DFT results

Ca2PdZn16 [R3m] | r2SCAN | calculated VBM–CBM gap 0.00 eV
VAg6F12(11-20) [R-3], top layer Ag, then F and AgF, from the bulk band edges | r2SCAN | E_vac − E_CBM 6.13 eV
Sc10SbAs7Se2 [Pm] | r2SCAN | theoretical density 4.961 g cm⁻³ | mean nearest-neighbour (NN) spacing 2.707 Å | lattice parameter a 8.713 Å | unit cell dimension b 5.522 Å | lattice parameter c 8.723 Å | lattice parameter β (conventional cell) 90.02 deg
CrScO2Cl2 [Pmm2] | r2SCAN+U+rVV10 | local magnetic moment on Cr 2.49 μB
La2ScMgO [P4/mmm], neutral Mg vacancy, Mg-rich | r2SCAN | ΔE_f 1.49 eV
AuPt9Rh2 [P4/mmm] | r2SCAN | ρλ product along the least favorable axis 7.96 ×10⁻¹⁶ Ω m² | spin polarization of the current 17 %
Sn3Ba4SbO12 [Im-3m] | PBEsol | compression modulus 146 GPa
ordered Sr2Mo0.5W0.5O4 [Cmmm] | AM05 (remark: doubtful) | V/N 14.0 Å³/atom
YPd2Sb [Fm-3m], holes | HSE06 + spin-orbit coupling | Seebeck coefficient at 900 K and a carrier concentration of 1e+18 cm⁻³ -15 μV/K | Seebeck coefficient at 900 K and a carrier concentration of 1e+19 cm⁻³ -15 μV/K | Seebeck coefficient at 900 K and a carrier concentration of 1e+20 cm⁻³ -14 μV/K | Seebeck coefficient at 900 K and a carrier concentration of 1e+21 cm⁻³ -3 μV/K
Ga2Ru3Mo [P4/mmm] | r2SCAN | molybdenum 4d density of states at the Fermi energy per eV per molybdenum atom 1.36 | ruthenium 4d density of states at the Fermi energy per eV per ruthenium atom 0.79 | gallium 4s density of states at the Fermi energy per eV per gallium atom 0.011 | gallium 4p density of states at the Fermi energy per eV per gallium atom 0.10
PtLa2BaO5 [P4/mbm], Y at the Ba position (Y_Ba) | DD-RSH-CAM | (+/−) CTL above the VBM 3.74 eV | (+/−) CTL below the CBM 0.85 eV
ordered Cs2Mg0.125Hg0.875IBr3(100) [Cm] | r2SCAN | specific surface energy 0.09 J m-2
GaTi3N [Pm-3m] | r2SCAN | N 2p orbital occupancy per atom 4.1 | occupied N 2p band centre relative to E_F -5.78 eV
AlCo4Fe3(112) [P4/mmm] | r2SCAN | work function 4.86 eV
BiLi3Se3S [Cm] | HSE06 | V/N 25.0 Å³/atom
AlGa2MnS6 [C2/c] | r2SCAN shifted to the HSE06 gap | long-wavelength limit of the optical refractive index n_∞ 2.86 | ion-clamped dielectric constant 8.16 | refractive index at 589 nm 2.91 | birefringence in the long-wavelength limit 0.239 | birefringence Δn at 589 nm 0.608 | direct optical absorption onset E_onset at 1 μm⁻¹ 1.02 eV
TlNa6Cl8 [Fm-3m] | r2SCAN+rVV10 | electron effective mass 1.40 mₑ
GdBaO3 [Imma], Gd-155 Moessbauer spectrometry | r2SCAN | Gd Mössbauer isomer shift with respect to a source in SmPd3 0.10 mm/s | electric quadrupole interaction parameter eQV_zz for gadolinium -1.66 mm/s | zz component of the Gd electric-field-gradient tensor in its principal axis system -3.77 ×10²¹ V/m² | (V_xx − V_yy)/V_zz at the Gd site 0.36
CaY2RhO6 [P21/c] | r2SCAN | nearest-neighbour bond length d(Rh–O) 1.96 Å | nearest-neighbour bond length d(Ca–O) 2.24 Å | nearest-neighbour bond length d(Y–O) 2.24 Å
InZnAg2S4 [I-4] | r2SCAN | interband imaginary permittivity ε″ at 0.5 eV 12 | interband imaginary permittivity ε″ at 0.75 eV 6.3 | interband imaginary permittivity ε″ at 1 eV 4.9 | interband imaginary permittivity ε″ at 1.25 eV 2.3 | interband imaginary permittivity ε″ at 1.5 eV 1.1 | interband imaginary permittivity ε″ at 2 eV 0.60
hcp nickel, substitutional Ir impurity (Ir_Ni), dopant: Ir, 6.25% | HSE06 (remark: doubtful: the cell isn't fully relaxed) | electronic density of states near the Fermi level (within about 0.4 eV) 0.287 states/eV per atom | spin polarisation near the Fermi level -23.28 % | total magnetic moment per cell 14.53 μB | max. atomic spin moment m_s 1.181 μB
Zr4MgN6 [C2] | HSE06 | calculated VBM–CBM gap 1.77 eV
Rh5ZrSi [P4/mmm], Fe at the Rh position (Fe_Rh) (11-fold site), 1 out of 20 | PBEsol | electronic density of states near the Fermi level (within about 0.4 eV) 0.869 states/eV per atom | spin polarisation near the Fermi level -4.46 % | total magnetic moment per cell 3.081 μB | max. atomic spin moment m_s 2.674 μB
Ca6RhBi2 [P-62m] | r2SCAN+rVV10 | calculated E_g^SOC 0.00 eV
Pt4AuIn [P21/m] | r2SCAN | reflectivity at 450 nm 57 % | reflectivity at 550 nm 61 % | reflectivity at 633 nm 66 % | reflectivity at 650 nm 66 %
dravite (NaMg3Al6Si6O31B3H4) | HSE06 | calculated VBM–CBM gap 6.80 eV
black orthorhombic cesium lead iodide, biaxially strained by -1% in the (001) plane | PBEsol | strain-induced change in total energy 0.662 meV atom⁻¹ | average in-plane stress (σ_xx + σ_yy)/2 (tensile > 0) -0.248 GPa
C4H5N3Se [P-1], under an applied pressure of 3 GPa | HSE06+D3 | V/N 9.6 Å³/atom
PdZnSrF6(0001) [P312], top layer a half layer of ZnPd, then 3 F, from the bulk band edges | r2SCAN | surface IP 6.83 eV
chalcopyrite BeSiAs2 [I-42d], Si on Be's site, in the growth that favours it most | r2SCAN with HSE06 band edges (remark: further charges may be stable) | defect formation enthalpy with the Fermi energy at midgap 1.38 eV
guanine (C5H5N5O) | r2SCAN+rVV10 | mean atoms-in-molecules (AIM) basin volume for C 6.4 Å³ | mean atoms-in-molecules (AIM) basin volume for H 3.0 Å³ | mean atoms-in-molecules (AIM) basin volume for O 17.1 Å³ | mean atoms-in-molecules (AIM) basin volume for N 14.4 Å³
InPt4Sr [F-43m], Tl at the In position (Tl_In), 1 out of 4 | WC (remark: doubtful: it includes the strain energy of another functional's geometry) | energy of substitution 0.32 eV